First-principles data

ZrMoS4 in Cm, monoclinic by HSE06+D3(BJ) -> DOS within ~0.2 eV of EF 0.168 states/eV per atom, arithmetic mean of the Voigt and Reuss shear moduli 33.94 GPa, VRH-averaged elastic modulus E 85.05 GPa, Hill-averaged Poisson ratio 0.253
Pt4Co2PdNi in Amm2 by BLYP -> DOS within ~0.2 eV of EF 1.339 states/eV per atom, spin polarisation near the Fermi level -56.86 %, largest atomic spin magnetic moment 1.917 μB
RhCuAl in Fmmm by PBEsol -> DOS within ~0.2 eV of EF 0.375 states/eV per atom
TiCrNiAl in F-43m, cubic, +2.4% uniaxial strain along [001], other dimensions held by LDA -> DOS within ~0.2 eV of EF 1.745 states/eV per atom, mean magnitude of the group velocity on the Fermi surface 1.547 10⁵ m/s, spin polarisation near the Fermi level -49.94 %, largest atomic spin magnetic moment 2.704 μB
TaAsS in Immm by r2SCAN+SOC -> DOS within ~0.2 eV of EF 0.564 states/eV per atom
Ti2N in R-3m, rhombohedral by OFR2 -> DOS within ~0.2 eV of EF 0.816 states/eV per atom, mean magnitude of the group velocity on the Fermi surface 3.018 10⁵ m/s
Cu2Sb3 in R-3c, rhombohedral by HISS -> DOS within ~0.2 eV of EF 0.295 states/eV per atom
Y2Sc3 in I4/mmm, tetragonal by r2SCAN -> DOS within ~0.2 eV of EF 1.752 states/eV per atom
NbCoCu4 in F-43m, cubic, -1.5% biaxial strain in the (001) plane by LDA (remark: doubtful: the average over energy may be far from the value at the Fermi level itself, and can even change the other way) -> DOS within ~0.2 eV of EF 0.400 states/eV per atom
BaAg2Ge2 in I4/mmm by HSE06 -> DOS within ~0.2 eV of EF 0.309 states/eV per atom
Mn3BiI3 in Pm by PBEsol (remark: not the ground state) -> DOS within ~0.2 eV of EF 0.902 states/eV per atom, spin polarisation near the Fermi level -91.65 %, largest atomic spin magnetic moment 4.236 μB
Au2Al in Fm-3m, cubic by vdW-DF3-opt2 -> DOS within ~0.2 eV of EF 0.337 states/eV per atom, mean magnitude of the group velocity on the Fermi surface 12.95 10⁵ m/s
Hf3Sn in Pm-3m, cubic by PBEsol -> DOS within ~0.2 eV of EF 0.991 states/eV per atom, mean magnitude of the group velocity on the Fermi surface 3.098 10⁵ m/s, unscreened plasma energy averaged over polarisation directions 3.993 eV, mean ρ0 × λ over crystal directions 13.18 10⁻¹⁶ Ω m²
Co2ZnGe in P4/mmm, tetragonal, (110) surface plane, 8.0 Å film by r2SCAN+rVV10 -> DOS within ~0.2 eV of EF 0.756 states/eV per atom
Co3Zn2Si in P-3m1, trigonal by PBEsol -> DOS within ~0.2 eV of EF 0.397 states/eV per atom
LaCo2P2 in P4/nmm, tetragonal, (100) surface plane, 4.0 Å film by HSE06 -> DOS within ~0.2 eV of EF 0.245 states/eV per atom, spin polarisation near the Fermi level -17.04 %, largest atomic spin magnetic moment 1.919 μB
Ca2Au3Si in Pmm2 by r2SCAN -> DOS within ~0.2 eV of EF 0.354 states/eV per atom, unscreened plasma energy averaged over polarisation directions 5.119 eV, mean ρ0 × λ over crystal directions 15.11 10⁻¹⁶ Ω m²
Nb2C in P-3m1, +2.25% biaxial strain in the (10-10) plane by LDA -> DOS within ~0.2 eV of EF 0.425 states/eV per atom, mean magnitude of the group velocity on the Fermi surface 3.422 10⁵ m/s
CoAl3 in Cmcm, orthorhombic, on the lattice of AgAl3 by r2SCAN -> DOS within ~0.2 eV of EF 0.539 states/eV per atom
PtPd5 in P-6m2, on the lattice of PtAg5 by rVV10 -> DOS within ~0.2 eV of EF 2.845 states/eV per atom
ZnSb2 in I4_122, tetragonal, on the lattice of CdSb2 by LAK -> DOS within ~0.2 eV of EF 0.154 states/eV per atom
Cu2Se3 in Cmcm, orthorhombic, +0.8% biaxial strain in the (010) plane by mBEEF -> DOS within ~0.2 eV of EF 0.483 states/eV per atom
Au2Pd3NiIn2 in Amm2, orthorhombic by MS-B86bl -> DOS within ~0.2 eV of EF 0.335 states/eV per atom
SrAu2Ga2 in P4/nmm, at 2 GPa by HSEsol+SOC -> DOS within ~0.2 eV of EF 0.346 states/eV per atom
TaRuCoAl in Pmmm, orthorhombic by r2SCAN -> DOS within ~0.2 eV of EF 0.362 states/eV per atom, mean magnitude of the group velocity on the Fermi surface 4.319 10⁵ m/s, spin polarisation near the Fermi level 88.79 %, largest atomic spin magnetic moment 1.219 μB, μ_orb of the most magnetic element 0.073 μB
Pd2AuCu3 in P4/mmm, tetragonal, (110) surface plane, 6.4 Å film by PBEsol -> DOS within ~0.2 eV of EF 0.390 states/eV per atom
Pt5Zn in C2/m, monoclinic by HSE06 -> DOS within ~0.2 eV of EF 0.642 states/eV per atom
Sr3Al in P4/mmm by r2SCAN+D3(BJ) -> DOS within ~0.2 eV of EF 0.878 states/eV per atom, mean magnitude of the group velocity on the Fermi surface 3.786 10⁵ m/s
Ni5In2Sn in I4/mmm, tetragonal by SCAN -> DOS within ~0.2 eV of EF 0.603 states/eV per atom
Co2NiSn4 in R-3m, rhombohedral by PBEsol -> DOS within ~0.2 eV of EF 0.610 states/eV per atom, arithmetic mean of the Voigt and Reuss shear moduli 54.48 GPa, VRH-averaged elastic modulus E 142.2 GPa, stiffness matrix element C11 176.4 GPa, stiffness matrix element C12 97.84 GPa, stiffness matrix element C13 91.43 GPa
TiPt3 in Pmmn, orthorhombic by MS0 -> DOS within ~0.2 eV of EF 0.421 states/eV per atom
Sn2PbSi in R3m, rhombohedral, on the lattice of Sn2GeSi by LDA -> DOS within ~0.2 eV of EF 0.136 states/eV per atom